[PBE] CsAl₃S₅ (space group #4): net moment = 0.00 μB/formula unit
[r2SCAN] AgBi2InS5 (space group C2/m): net moment = 0.00 μB/formula unit
[r2SCAN] Ga₆S₇ (space group #11): net moment = 0.00 μB/formula unit
[r2SCAN] KTlNb₂O₆ (space group #160): net moment = 0.00 μB/formula unit
[r2SCAN] CaRhBi (space group #189): net moment = 0.00 μB/formula unit
[r2SCAN+U] Eu₃Mn₂AmO₈ (space group #38): net moment = 0.00 μB/formula unit
[PBEsol+SOC] Mn3Si (space group Pm-3n) (remark: other calculations of this phase find no net moment): net moment = 1.68 μB/formula unit
[PBEsol] ZrTaNi2Si4 (space group P4mm): net moment = 0.19 μB/formula unit
[LDA] TaCo₂ (space group #227): net moment = 0.13 μB/formula unit
[RPBE] K₂ReI₃Cl₃ (space group #42) (remark: another spin order may be lower): net moment = 3.00 μB/formula unit
[optPBE-vdW] Co7CuAg2 (space group Amm2) (remark: another spin order may be lower): net moment = 11.43 μB/formula unit
[LDA] CuAuReCl₆ (space group #146) (remark: another spin order may be lower): net moment = 3.00 μB/formula unit
[r2SCAN+rVV10] KVO₃ (space group #99): net moment = 0.00 μB/formula unit
[r2SCAN] Rh2CuAuZn2Ge (space group I4mm): net moment = 0.00 μB/formula unit
[r2SCAN+U] Li₂CrO₃ (space group #12): net moment = 0.00 μB/formula unit
[PBEsol] YMnCo (space group Imma): net moment = 2.45 μB/formula unit
[r2SCAN] Co3Pt3Cu (space group Cm) (remark: another spin order may be lower): net moment = 6.91 μB/formula unit
[PBEsol] PtGaGe (space group #62): net moment = 0.00 μB/formula unit
[r2SCAN+rVV10] SnOS (space group #10): net moment = 0.00 μB/formula unit
[r2SCAN] Y₂Ni₂Se (space group #166): net moment = 0.00 μB/formula unit
[r2SCAN] Tm2O2Se (space group P-3m1) (remark: other calculations of this phase find no net moment): net moment = 3.94 μB/formula unit
[r2SCAN] Hg₂Ta₂O₇ (space group #152): net moment = 0.00 μB/formula unit
[OFR2] L12 Mn₃Ir: net moment = 1.54 μB/formula unit
[r2SCAN] LiGaO₂ (space group #141): net moment = 0.00 μB/formula unit
[r2SCAN+rVV10] NaCdBi (space group Pnma): net moment = 0.00 μB/formula unit
[OFR2] Hf₂NbAl (space group #63): net moment = 0.00 μB/formula unit
[r2SCAN] CoPtO₄ (space group #43): net moment = 1.00 μB/formula unit
[r2SCAN] SiPoO₄ (space group #141): net moment = 0.00 μB/formula unit
[vdW-DF-cx] Mn₄AuC₂As (space group #187) (remark: other calculations of this phase find no net moment): net moment = 8.16 μB/formula unit
[r2SCAN] TaMnAl (space group #74): net moment = 0.00 μB/formula unit
[PBEsol] HfTa₂N (space group #129): net moment = 0.00 μB/formula unit
[r2SCAN] KGe₃TaO₉ (space group #188): net moment = 0.00 μB/formula unit